Simulation summary

Ga₃MnNa₃O₈ [R-3m, No. 166] by r2SCAN+U => E_above_hull 0.0 meV per atom, ρ_calc 4.74 g/cc
C₁₂H₁₄O₄Zn [Cc, No. 9] by r2SCAN+rVV10 => E_above_hull 95 meV per atom, atomisation energy per atom 4.87 eV atom⁻¹, ρ_calc 1.84 g/cc
RbZn(HSeO3)2Cl [P2/c] by r2SCAN meta-GGA => E_above_hull 0.0 meV per atom, atomisation energy per atom 3.56 eV atom⁻¹, ρ_calc 3.55 g/cc
BiHo₂Rb₃S₆ [C2/m, No. 12] by r2SCAN+rVV10 (remark: 4f levels left out) => E_above_hull 0.0 meV per atom, ρ_calc 5.03 g/cc
F₆InKNa₂ [R3, No. 146] by r2SCAN meta-GGA => E_above_hull 32 meV per atom, atomisation energy per atom 4.01 eV atom⁻¹, ρ_calc 3.39 g/cc
InLiO₄Si olivine by r2SCAN meta-GGA => E_above_hull 0.0 meV per atom, atomisation energy per atom 5.36 eV atom⁻¹, ρ_calc 4.60 g/cc
Ba₂LaO₆Pu [P2₁/c, No. 14] by r2SCAN+U => E_above_hull 0.0 meV per atom, ρ_calc 7.18 g/cc
AmBCaO₄ [Pnma, No. 62] by r2SCAN meta-GGA => E_above_hull 10 meV per atom, atomisation energy per atom 6.26 eV atom⁻¹, ρ_calc 6.19 g/cc, spin-orbit-corrected formation energy per atom -3.147 eV atom⁻¹
Ca₄Co₃NiO₂₄Si₈ [P1, No. 1] by r2SCAN+U => E_above_hull 0.0 meV per atom, ρ_calc 3.76 g/cc
BaPbF₆ (barium hexafluoroplumbate(IV)) [R-3, No. 148] by r2SCAN meta-GGA => E_above_hull 0.0 meV per atom, atomisation energy per atom 4.23 eV atom⁻¹, ρ_calc 6.32 g/cc, spin-orbit-corrected formation energy per atom -2.927 eV atom⁻¹
Na5Nd4Si4O16F [I-4] by r2SCAN meta-GGA (remark: 4f levels left out) => E_above_hull 0.0 meV per atom, ρ_calc 4.60 g/cc
CuF₄Sr [I4₁/a, No. 88] by r2SCAN+U => E_above_hull 69 meV per atom, ρ_calc 4.37 g/cc
CuNdO₈W₂ [P-1, No. 2] by r2SCAN meta-GGA (remark: 4f levels left out) => E_above_hull 35 meV per atom, ρ_calc 7.16 g/cc, spin-orbit-corrected formation energy per atom -2.406 eV atom⁻¹
SrZnOS [Pbca] by r2SCAN meta-GGA => E_above_hull 9 meV per atom, atomisation energy per atom 4.31 eV atom⁻¹, ρ_calc 4.28 g/cc
Br₈CeCsHg₂ [P-1, No. 2] by r2SCAN+rVV10 => E_above_hull 64 meV per atom, atomisation energy per atom 2.83 eV atom⁻¹, ρ_calc 5.03 g/cc, spin-orbit-corrected formation energy per atom -1.291 eV atom⁻¹
F₇Na₃Np [Cm, No. 8] by r2SCAN meta-GGA => E_above_hull 33 meV per atom, atomisation energy per atom 4.70 eV atom⁻¹, ρ_calc 4.42 g/cc, spin-orbit-corrected formation energy per atom -3.453 eV atom⁻¹
O₅Pd₂Pr₂ [P4₂/m, No. 84] by r2SCAN meta-GGA (remark: 4f levels left out) => E_above_hull 0.0 meV per atom, ρ_calc 7.69 g/cc
Cl₅RbTi [Imm2, No. 44] by r2SCAN+rVV10 => E_above_hull 107 meV per atom, atomisation energy per atom 3.74 eV atom⁻¹, ρ_calc 2.12 g/cc
Cl₂Se₂Sn₃ [C2/m, No. 12] by r2SCAN+rVV10 => E_above_hull 54 meV per atom, atomisation energy per atom 3.37 eV atom⁻¹, ρ_calc 4.88 g/cc, spin-orbit-corrected formation energy per atom -0.731 eV atom⁻¹
As₄BeCdGe₂ [I-4, No. 82] by r2SCAN meta-GGA => E_above_hull 39 meV per atom, atomisation energy per atom 3.17 eV atom⁻¹, ρ_calc 5.24 g/cc
AgF₅Zn [P2₁/c, No. 14] by r2SCAN meta-GGA => E_above_hull 70 meV per atom, atomisation energy per atom 2.96 eV atom⁻¹, ρ_calc 4.52 g/cc
AuBa₃Mg [C2/m, No. 12] by r2SCAN meta-GGA => E_above_hull 67 meV per atom, atomisation energy per atom 2.56 eV atom⁻¹, ρ_calc 4.67 g/cc, spin-orbit-corrected formation energy per atom -0.306 eV atom⁻¹
Cl₆CrIn₂Tl₂ [C2/m, No. 12] by r2SCAN+U+rVV10 => E_above_hull 73 meV per atom, ρ_calc 4.51 g/cc, spin-orbit-corrected formation energy per atom -1.044 eV atom⁻¹
Gd₂IrMgO₆ [P2₁/c, No. 14] by r2SCAN meta-GGA => E_above_hull 13 meV per atom, atomisation energy per atom 6.14 eV atom⁻¹, ρ_calc 8.90 g/cc, spin-orbit-corrected formation energy per atom -2.758 eV atom⁻¹